DFT results

compound; symmetry; method; remark; total spin moment [μB per formula unit]
Rb3Mn2Br7 (rubidium manganese bromide); P6_3; r²SCAN; the magnetic order is undecided; 0.00
intermetallic V2FePt5; Cmmm; PBEsol; "doubtful; another spin order may be lower"; 1.59
BaZr5TlN (barium zirconium thallium nitride); Pmmn; PBEsol; -; 0.00
intermetallic Fe2Pt3; R-3m; LDA; "doubtful; another spin order may be lower"; 5.21
Hg2AuTaF6; P-31m; r²SCAN+rVV10; -; 0.00
Ag2AsCl5; P-1; r²SCAN; -; 0.00
NpB12 (neptunium boride); Fm-3m; HSE12s; -; 3.15
KInNb2B4O12; Pc; r²SCAN; -; 0.00
RbCaAsO4; Cmcm; r²SCAN; -; 0.00
LaMn2Ge2 (lanthanum manganese germanide); I4/mmm; PBEsol; -; 0.00
intermetallic PtCuBe2; Fm-3m; PBEsol; -; 0.00
Os3Ge7 (osmium germanide); Im-3m; r²SCAN; -; 0.00
Fe4CdB4Pb; Cmmm; r²SCAN; another spin order may be lower; 6.84
BaSr6PbBe4Ti7O26; Cm; r²SCAN; -; 0.00
SmMoRuSi2 (samarium molybdenum ruthenium silicide); I-4m2; PBEsol; 4f moments left out; 0.85
La2BiO4Cl; P4mm; r²SCAN; -; 0.00